Simulation summary

formula, symmetry, method, result
indium arsenate, "I4₁/a, tetragonal", DFT-r2SCAN, conventional cell volume 261.2 Å³; number of formula units Z 4; volume per atom 10.88 Å³
Pt₂Ti₃Si₄, "P3m1, trigonal", r²SCAN+rVV10, unit cell volume (Z = 1) 147.9 Å³
Zr₄Cu₂S, "C2/m, monoclinic", DFT-r2SCAN, unit cell volume 264.2 Å³; number of atoms in the cell 14
Rh₄O₃, "P4₂/nmc, tetragonal", DFT-r2SCAN, volume of the unit cell (Z = 2) 167.3 Å³